r2SCAN+rVV10 run on C18H48Si4Sn (space group No. 146) finished: first-neighbor distance r(C–H) = 1.09 Å, first-neighbor distance r(Si–C) = 1.88 Å, first-neighbor distance r(Sn–Si) = 2.58 Å
PET-MAD-S 1.6 (machine-learned potential) run on RaP2O6 (space group No. 162) (remark: without LO-TO splitting) finished: highest-frequency Γ mode without LO–TO splitting = 905 cm-1
DFT (LDA) run on Al3PAs2 (space group No. 119) finished: formation energy = -0.51 eV atom⁻¹
DFT (r2SCAN) run on AlGaCa2O5 (space group No. 36) finished: first-neighbor distance r(Al–O) = 1.76 Å, first-neighbor distance r(Ga–O) = 1.96 Å, first-neighbor distance r(Ca–O) = 2.26 Å